Computed values

PBE run on C6Pb (P6/mmm, No. 191) finished: unit cell volume (7 atoms) = 120.5 Å³
PBE run on W (tungsten) (Im-3m, No. 229) finished: unit cell volume = 32.22 Å³, number of atoms in the cell = 2
r2SCAN run on Cu2Ga2O5 (P-1, No. 2) finished: unit cell volume = 185.9 Å³, number of atoms in the cell = 18
r2SCAN run on O17Rb18Ti4 (P-1, No. 2) finished: unit cell volume (Z = 1) = 882.6 Å³
r2SCAN+rVV10 run on IrPdPt (P4/nmm, No. 129) finished: unit cell volume (Z = 4) = 175.3 Å³, volume per atom = 14.61 Å³
HISS run on As6GeHf4Pb (I-42m, No. 121) finished: unit cell volume = 467.1 Å³, number of atoms in the cell = 24
MS1 run on As2Ba5OSe (P4/mmm, No. 123) finished: unit cell volume (Z = 1) = 314.9 Å³
r2SCAN+rVV10 run on SmPtGeBr7 (P-1) finished: unit cell volume = 612.8 Å³, number of formula units Z = 2